Computed values

KBa4Sb3O in I4/mcm by HSE06 + spin-orbit coupling -> intrinsic a-axis thermopower at 900 K -695 uV/K, undoped c-axis Seebeck coefficient at 900 K -501 uV/K
NbSe2Cl2 in P-1, No. 2 by r2SCAN + spin-orbit coupling (remark: The undoped crystal's own electrons and holes change the coefficient by 10 μV/K or more up to 10¹⁸ per cm³ at 900 K, and the second set's often at heavier doping and lower temperature too. Those values hang on the gap, and on giving electrons and holes the same relaxation time. r2SCAN usually makes a gap too narrow. HSE06 gives these bands a gap of 1.87 eV) -> Seebeck coefficient S of the undoped material in its most conductive direction at 600 K -1035 uV/K, Seebeck coefficient S of the undoped material in its most conductive direction at 900 K -738 uV/K, intrinsic S at T = 600 K along the principal axis with the second-largest σ 695 uV/K, intrinsic S at T = 900 K along the principal axis with the second-largest σ 440 uV/K, intrinsic Seebeck coefficient along the least conductive principal axis at 600 K 368 uV/K, intrinsic Seebeck coefficient along the least conductive principal axis at 900 K 297 uV/K
chalcopyrite-type ZGP by HSE06 + spin-orbit coupling -> undoped c-axis Seebeck coefficient at 900 K -100 uV/K
Hg3CdSe4 in Pmn21 by r2SCAN + spin-orbit coupling (remark: The undoped crystal's own electrons and holes change the coefficient by 10 μV/K or more up to 10¹⁹ per cm³ at 300 K, up to 10²⁰ at 600 K and up to 10²⁰ at 900 K, and the second set's often at heavier doping and lower temperature too. Those values, of which some even have their sign reversed, hang on the gap, and on giving electrons and holes the same relaxation time. r2SCAN can close a real gap. HSE06 gives these bands a gap of 0.21 eV) -> thermoelectric power of the undoped crystal at 300 K -81 uV/K, thermoelectric power of the undoped crystal at 600 K -75 uV/K, thermoelectric power of the undoped crystal at 900 K -72 uV/K
La3TiAs5 in P63/mcm, No. 193 by HSE06 + spin-orbit coupling -> intrinsic a-axis thermopower at 300 K 21 uV/K, intrinsic a-axis thermopower at 600 K 41 uV/K, intrinsic a-axis thermopower at 900 K 52 uV/K, undoped c-axis Seebeck coefficient at 300 K 7 uV/K, undoped c-axis Seebeck coefficient at 600 K 13 uV/K, undoped c-axis Seebeck coefficient at 900 K 18 uV/K
CuCdAlS3 in Cm by r2SCAN + spin-orbit coupling (remark: The undoped crystal's own electrons and holes change the coefficient by 10 μV/K or more up to 10¹⁸ per cm³ at 900 K, and the second set's often at heavier doping and lower temperature too. Those values hang on the gap, and on giving electrons and holes the same relaxation time. r2SCAN usually makes a gap too narrow. HSE06 gives these bands a gap of 1.93 eV) -> thermoelectric power of the undoped crystal at 600 K -572 uV/K, thermoelectric power of the undoped crystal at 900 K -396 uV/K
Mg2Ge2As3P in C2, No. 5 by HSE06 + spin-orbit coupling -> thermoelectric power of the undoped crystal at 900 K -242 uV/K
CuInGeSe4 in I-4, No. 82 by HSE06 + spin-orbit coupling -> thermoelectric power of the undoped crystal at 900 K -598 uV/K
CaAg2O4 in I41/a by r2SCAN + spin-orbit coupling (remark: The undoped crystal's own electrons and holes change the coefficient by 10 μV/K or more up to 10¹⁸ per cm³ at 900 K, and the second set's often at heavier doping and lower temperature too. Those values hang on the gap, and on giving electrons and holes the same relaxation time. r2SCAN usually makes a gap too narrow. HSE06 gives these bands a gap of 2.48 eV) -> intrinsic a-axis thermopower at 900 K -480 uV/K, undoped c-axis Seebeck coefficient at 900 K -346 uV/K
Ga2GeTe in I-42d, No. 122 by HSE06 + spin-orbit coupling -> intrinsic a-axis thermopower at 600 K -536 uV/K, intrinsic a-axis thermopower at 900 K -363 uV/K, undoped c-axis Seebeck coefficient at 600 K -547 uV/K, undoped c-axis Seebeck coefficient at 900 K -364 uV/K
AgInP2Se6 in P-31c, No. 163 by HSE06 + spin-orbit coupling -> intrinsic a-axis thermopower at 900 K -618 uV/K, undoped c-axis Seebeck coefficient at 900 K -723 uV/K
TiSn2O4 in P42/mbc by r2SCAN + spin-orbit coupling (remark: The undoped crystal's own electrons and holes change the coefficient by 10 μV/K or more up to 10¹⁸ per cm³ at 900 K, and the second set's often at heavier doping and lower temperature too. Those values hang on the gap, and on giving electrons and holes the same relaxation time. r2SCAN usually makes a gap too narrow) -> intrinsic a-axis thermopower at 600 K 844 uV/K, intrinsic a-axis thermopower at 900 K 665 uV/K, undoped c-axis Seebeck coefficient at 600 K -244 uV/K, undoped c-axis Seebeck coefficient at 900 K -198 uV/K
NiPt2Se6 in C2/m by HSE06 + spin-orbit coupling -> thermoelectric power of the undoped crystal at 300 K -147 uV/K, thermoelectric power of the undoped crystal at 600 K -115 uV/K, thermoelectric power of the undoped crystal at 900 K -89 uV/K
AgScSe2 in P-3m1, No. 164 by r2SCAN + spin-orbit coupling (remark: The undoped crystal's own electrons and holes change the coefficient by 10 μV/K or more up to 10¹⁸ per cm³ at 900 K, and the second set's often at heavier doping and lower temperature too. Those values hang on the gap, and on giving electrons and holes the same relaxation time. r2SCAN usually makes a gap too narrow. HSE06 gives these bands a gap of 1.38 eV) -> thermoelectric power of the undoped crystal at 600 K 189 uV/K, thermoelectric power of the undoped crystal at 900 K 147 uV/K
chalcopyrite AIS in I-42d, No. 122 by r2SCAN + spin-orbit coupling (remark: The undoped crystal's own electrons and holes change the coefficient by 10 μV/K or more up to 10¹⁸ per cm³ at 900 K, and the second set's often at heavier doping and lower temperature too. Those values hang on the gap, and on giving electrons and holes the same relaxation time. r2SCAN usually makes a gap too narrow. HSE06 gives these bands a gap of 1.48 eV) -> intrinsic a-axis thermopower at 600 K -524 uV/K, intrinsic a-axis thermopower at 900 K -353 uV/K, undoped c-axis Seebeck coefficient at 600 K -499 uV/K, undoped c-axis Seebeck coefficient at 900 K -351 uV/K
SrBiO3 in C2/m, No. 12 by r2SCAN + spin-orbit coupling (remark: The undoped crystal's own electrons and holes change the coefficient by 10 μV/K or more up to 10¹⁸ per cm³ at 600 K and up to 10¹⁹ at 900 K, and the second set's often at heavier doping and lower temperature too. Those values, of which some even have their sign reversed, hang on the gap, and on giving electrons and holes the same relaxation time. r2SCAN usually makes a gap too narrow. HSE06 gives these bands a gap of 0.97 eV) -> Seebeck coefficient S of the undoped material in its most conductive direction at 300 K -483 uV/K, Seebeck coefficient S of the undoped material in its most conductive direction at 600 K -244 uV/K, Seebeck coefficient S of the undoped material in its most conductive direction at 900 K -176 uV/K, intrinsic S at T = 300 K along the principal axis with the second-largest σ 56 uV/K, intrinsic S at T = 600 K along the principal axis with the second-largest σ 42 uV/K, intrinsic S at T = 900 K along the principal axis with the second-largest σ 15 uV/K
Mg2ZnN2 in C2/m, No. 12 by r2SCAN + spin-orbit coupling (remark: The undoped crystal's own electrons and holes change the coefficient by 10 μV/K or more up to 10¹⁹ per cm³ at 900 K, and the second set's often at heavier doping and lower temperature too. Those values hang on the gap, and on giving electrons and holes the same relaxation time. r2SCAN usually makes a gap too narrow. HSE06 gives these bands a gap of 1.71 eV) -> thermoelectric power of the undoped crystal at 600 K -685 uV/K, thermoelectric power of the undoped crystal at 900 K -462 uV/K
AgBi2Se3Cl in P21/m, No. 11 by r2SCAN + spin-orbit coupling (remark: The undoped crystal's own electrons and holes change the coefficient by 10 μV/K or more up to 10¹⁸ per cm³ at 600 K and up to 10¹⁹ at 900 K, and the second set's often at heavier doping and lower temperature too. Those values hang on the gap, and on giving electrons and holes the same relaxation time. r2SCAN usually makes a gap too narrow. HSE06 gives these bands a gap of 0.81 eV) -> thermoelectric power of the undoped crystal at 300 K -70 uV/K, thermoelectric power of the undoped crystal at 600 K 26 uV/K, thermoelectric power of the undoped crystal at 900 K 58 uV/K
wurtzite-stannite Cu2CdSiS4 by r2SCAN + spin-orbit coupling -> intrinsic a-axis thermopower at 900 K -525 uV/K, Seebeck coefficient along b at zero doping and T = 900 K -702 uV/K, undoped c-axis Seebeck coefficient at 900 K -658 uV/K
CuScZrS4 in Imma by r2SCAN + spin-orbit coupling (remark: The undoped crystal's own electrons and holes change the coefficient by 10 μV/K or more up to 10¹⁹ per cm³ at 300 K, up to 10²⁰ at 600 K and up to 10²⁰ at 900 K, and the second set's often at heavier doping and lower temperature too. Those values, of which some even have their sign reversed, hang on the gap, and on giving electrons and holes the same relaxation time. r2SCAN usually makes a gap too narrow. HSE06 gives these bands a gap of 0.74 eV) -> thermoelectric power of the undoped crystal at 300 K -69 uV/K, thermoelectric power of the undoped crystal at 600 K -22 uV/K, thermoelectric power of the undoped crystal at 900 K -13 uV/K
silicon monoselenide in Cmc21, No. 36 by r2SCAN + spin-orbit coupling (remark: The undoped crystal's own electrons and holes change the coefficient by 10 μV/K or more up to 10¹⁸ per cm³ at 600 K and up to 10¹⁹ at 900 K, and the second set's often at heavier doping and lower temperature too. Those values, of which some even have their sign reversed, hang on the gap, and on giving electrons and holes the same relaxation time. r2SCAN usually makes a gap too narrow. HSE06 gives these bands a gap of 1.01 eV) -> thermoelectric power of the undoped crystal at 300 K -412 uV/K, thermoelectric power of the undoped crystal at 600 K -194 uV/K, thermoelectric power of the undoped crystal at 900 K -135 uV/K
Zr2InC MAX phase by HSE06 + spin-orbit coupling -> thermoelectric power of the undoped crystal at 300 K -1 uV/K, thermoelectric power of the undoped crystal at 600 K 2 uV/K, thermoelectric power of the undoped crystal at 900 K 7 uV/K
Hg3BeS4 in I-42m, No. 121 by r2SCAN + spin-orbit coupling (remark: The undoped crystal's own electrons and holes change the coefficient by 10 μV/K or more up to 10¹⁸ per cm³ at 900 K, and the second set's often at heavier doping and lower temperature too. Those values hang on the gap, and on giving electrons and holes the same relaxation time. r2SCAN usually makes a gap too narrow. HSE06 gives these bands a gap of 1.38 eV) -> thermoelectric power of the undoped crystal at 600 K -472 uV/K, thermoelectric power of the undoped crystal at 900 K -305 uV/K
tetragonal thallium monoselenide in I4/mcm, No. 140 by r2SCAN + spin-orbit coupling (remark: The undoped crystal's own electrons and holes change the coefficient by 10 μV/K or more up to 10¹⁸ per cm³ at 300 K, up to 10¹⁹ at 600 K and up to 10²⁰ at 900 K, and the second set's often at heavier doping and lower temperature too. Those values, of which some even have their sign reversed, hang on the gap, and on giving electrons and holes the same relaxation time. r2SCAN usually makes a gap too narrow. HSE06 gives these bands a gap of 0.44 eV) -> thermoelectric power of the undoped crystal at 300 K -142 uV/K, thermoelectric power of the undoped crystal at 600 K -113 uV/K, thermoelectric power of the undoped crystal at 900 K -107 uV/K